Simulation summary

C5H6N2O4 [P-1], 1.5 GPa by r²SCAN+D3(BJ)-ATM => calculated bandgap 3.53 eV
Cu6AuZn [P-6m2] by r2SCAN meta-GGA => calculated bandgap 0.00 eV
ScTaRh2Bi2 [Pmn2_1] by HSE06 hybrid DFT => calculated bandgap 1.06 eV
NaTlZnF6 [P-31c] by HSE06 hybrid DFT => calculated bandgap 4.93 eV
K4CuNi3F12 [Im-3m] by HSE06 hybrid DFT => calculated bandgap 4.15 eV
hohmannite (Fe2O(SO4)2·8H2O) by HSE06 hybrid DFT => calculated bandgap 4.07 eV
NbRu2In [I4/mmm] by PBEsol+DMFT => calculated bandgap 0.00 eV
anti-K2NiF4-type Sr4P2O by GW (G₀W₀@r²SCAN) => calculated bandgap 2.42 eV
CeBiNpN2 [I4mm] by r2SCAN meta-GGA => calculated bandgap 0.00 eV
Li4SrSb2 [R-3m] by HSE06 hybrid DFT => calculated bandgap 1.14 eV
Ba4SrIn2 [R-3m] by r2SCAN meta-GGA => calculated bandgap 0.00 eV
Hf2IrPd [Fm-3m] by r2SCAN meta-GGA => calculated bandgap 0.00 eV
ScInGaAl [Pmmm] by HSE06 hybrid DFT => calculated bandgap 0.00 eV
Tl5Se2I [I4/mcm] by HSE06 hybrid DFT => calculated bandgap 1.03 eV
C14H12ClIN2O3 [P-1] by HSE06 hybrid DFT => calculated bandgap 3.99 eV
RbBaYWO6 [P4/nmm] by HSE06 hybrid DFT => calculated bandgap 3.92 eV